| Crystal | Space group | Case | Theory | ρ<sub>ph</sub>(77 K) from Ziman's formula (r2SCAN, with any SOC correction) [uOhm cm] |
|---|---|---|---|---|
| CSc<sub>2</sub>Tl | R-3m, no. 166 | spin-orbit: if heavy | the Boltzmann equation for a metal (r2SCAN, scaled by Ziman's formula, with PBEsol's spin-orbit correction) | 2.87 |